crystal, space group, functional, result
monoclinic N2Si3Ti6, "C2/m, No. 12", DFT (PBEsol), unit-cell volume 296.5 Å³; number of formula units Z 2
hexagonal BaBiCu, "P63/mmc, No. 194", MACE-MPA-0 (machine-learned potential), unit-cell volume 185.4 Å³; number of atoms in the cell 6
LuCdAlC2, P-4m2, PET-OMAD-S (machine-learned potential), unit-cell volume (Z = 1) 78.56 Å³; volume per atom 15.71 Å³
rhombohedral CGe4NbSi4, "R3m, No. 160", DFT (LDA), unit-cell volume (hexagonal axes) 568.4 Å³; number of formula units Z 3; volume per atom 18.95 Å³